Calculated properties

PBEsol+DMFT gives VPdNi2Ge2 in P4mm an electronic specific heat coefficient of 28.158 mJ/(mol K²).

PBEsol+DMFT predicts that In5PdY3 in P-62m has an electronic specific heat coefficient of 7.272 mJ/(mol K²).